DFT results

Q: What does DFT (PBEsol) give for rock-salt ThC?
A: The density is 10.92 g/cm³, the energy above competing phases is 29 meV/atom and the states at Fermi level is 0.55 per eV per atom.
In the lab, ThC (Fm-3m) shows a density of 10.6 g/cm³ (cubic, 298 K).

Q: What does r²SCAN+U+rVV10 give for Cl8 Fe3 Li1 (space group No. 12)?
A: The mean electron effective mass is 16.00 m_e.

Task: estimate the r²SCAN+rVV10 shifted to the HSE06 gap result for At3 Fr2 K1 (space group No. 164).
Answer: onset of direct absorption at 1 per μm 3.79 eV, theoretical onset above band gap 0.04 eV, onset of direct absorption at 10 per μm 4.71 eV, direct absorption at 589 nm 0.00 per μm and efficiency of an ideal solar cell 0.5 μm thick by direct absorption 0.3 %

Task: estimate the optB88-vdW result for Ag1 S1 Te1 Y1 (space group No. 166) (on the lattice of YAuSTe).
Answer: theoretical band gap 0.76 eV

Task: estimate the Boltzmann equation in the hybrid HSE06 result for rutile FeF2 (space group No. 136) (temperature: 300) (remark: without scattering by spins).
Answer: mean lattice thermal conductivity at 300 K by the Boltzmann equation in HSE06 8.77 W/(m K), lattice thermal conductivity in its worst direction at 300 K by the Boltzmann equation in HSE06 7.84 W/(m K) and ratio of the best direction's lattice thermal conductivity to the worst's at 300 K by the Boltzmann equation in HSE06 1.35

Task: estimate the rMS-RPBEl result for B2 Fe2 Pd1 (space group No. 127).
Answer: formation energy -0.14 eV/atom

Task: estimate the r²SCAN+U result for Br4 I2 K2 U1 (space group No. 12).
Answer: electron mass (at 6° from a) 9.3 m_e, electron mass (along b) 30 m_e and electron mass (at 6° from the normal to the ab plane) 42 m_e

Q: What does r²SCAN+rVV10 give for Cd1 Hg3 Te4 (space group No. 31)?
A: The rms displacement at 298 K (Te, a) is 0.161 Å, the rms displacement at 298 K (Te, b) is 0.165 Å and the rms displacement at 298 K (Te, c) is 0.165 Å.

Q: What does r2SCAN meta-GGA give for Ca4 Li2 O13 Si4 (space group No. 2)?
A: The formation energy is -3.15 eV/atom.

Q: What does r2SCAN meta-GGA give for beta-PbO2 (space group P42/mnm)?
A: The shear modulus is 49 GPa.

Task: estimate the r2SCAN meta-GGA result for C2 Ta1 Ti3 (space group No. 166).
Answer: density 7.22 g/cm³

Task: estimate the r²SCAN shifted to the HSE06 gap result for Ag5 Au1 F6 (space group No. 12).
Answer: refractive index at 589 nm (at 33° from a) 2.18, refractive index at 589 nm (at 27° from c) 2.30 and refractive index at 589 nm (along b) 2.37

Q: What does r2SCAN meta-GGA give for GdY3Fe4O12 (space group Pm)?
A: The mean spins with what they induce (Gd) is 6.99 μB.

Q: What does mBEEF give for Ir1 Rh7 (space group No. 225)?
A: The formation energy is -0.01 eV/atom.

Task: estimate the r2SCAN meta-GGA result for Nb1 O6 Sr1 W1 (space group No. 62).
Answer: net magnetic moment 0.00 μB/atom

Q: What does r2SCAN meta-GGA give for C1 N1 P2 Ti4 (space group No. 164)?
A: The mean interband ε2 from 800 to 2500 nm is 29.